* O3 Y2 [P6/mmm, #191]: GGA-PBE unit cell volume 93.66 Å³, number of atoms in the cell 5, volume per atom 18.73 Å³
* Ba2 Hf1 O4 [I4/mmm, #139]: GGA-PBE unit cell volume (Z = 2) 239.6 Å³, volume per atom 17.11 Å³
* Au3 Cs3 P2 [R-3m, #166]: rev-vdW-DF2 unit cell volume (hexagonal axes) 775.2 Å³, number of formula units Z 3, volume per atom 32.30 Å³
* fcc Ir: r²SCAN unit cell volume (4 atoms) 56.80 Å³
* Ga4 Ge1 Sb2 Se1 [I-42m, #121]: r2SCAN+rVV10 unit cell volume 416.3 Å³, number of atoms in the cell 16
* chalcopyrite AgAlSe<sub>2</sub>: r²SCAN unit cell volume (Z = 4) 393.1 Å³
* Al1 Hf1 Pd5 [P4/mmm, #123]: SevenNet-0 (machine-learned potential) unit cell volume (Z = 1) 115.7 Å³
* Br5 Cl1 Cs1 In1 Pb1 [P1, #1]: SevenNet-l3i5 (machine-learned potential) unit cell volume (Z = 1) 392.4 Å³
* As1 Cl1 F4 Sn4 [Cm, #8]: LDA unit cell volume 388.1 Å³, number of atoms in the cell 20, volume per atom 19.40 Å³
* Fe3 Pd4 Si1 [I4/mmm, #139]: GGA-PBEsol (remark: not the ground state) unit cell volume 210.7 Å³, number of atoms in the cell 16
* ordered Hg<sub>0.25</sub>Zn<sub>0.75</sub>S [R3m, #160]: Stillinger-Weber (force field) unit cell volume (hexagonal axes) 505.4 Å³, number of atoms in the cell 24
* I1 Pb1 Sb1 Se1 Te1 [Pnma, #62]: r2SCAN+rVV10 unit cell volume 676.6 Å³, number of atoms in the cell 20